Simulation summary

With DFT (r2SCAN), we obtain for Au1 Ce1 Cu5 (space group No. 62) an energy above hull of 0.0 meV/atom, a cohesive energy of 4.07 eV/atom, a states at Fermi level of 0.60 per eV per atom, an unenhanced Sommerfeld coefficient of 9.87 mJ/(mol K²), a density of 10.22 g/cm³ and a formation energy with spin-orbit coupling of -0.242 eV/atom.

Calculations on La1 Pt1 Rh1 (space group No. 74) with DFT (r2SCAN) yield an energy above hull of 0.0 meV/atom, a cohesive energy of 5.99 eV/atom, a states at Fermi level of 0.65 per eV per atom, an unenhanced Sommerfeld coefficient of 4.62 mJ/(mol K²), a density of 12.55 g/cm³ and a formation energy with spin-orbit coupling of -0.966 eV/atom.

Calculations on Ba5 Sb9 (space group No. 43) with r²SCAN+rVV10 yield an energy above hull of 76 meV/atom, a cohesive energy of 3.47 eV/atom, a states at Fermi level of 0.30 per eV per atom, an unenhanced Sommerfeld coefficient of 9.9 mJ/(mol K²), a density of 5.62 g/cm³ and a formation energy with spin-orbit coupling of -0.886 eV/atom.

With DFT (r2SCAN), we obtain for YAg2Zn5 (space group Immm) an energy above hull of 102 meV/atom, a cohesive energy of 2.31 eV/atom, a states at Fermi level of 0.36 per eV per atom, an unenhanced Sommerfeld coefficient of 6.88 mJ/(mol K²) and a density of 7.44 g/cm³.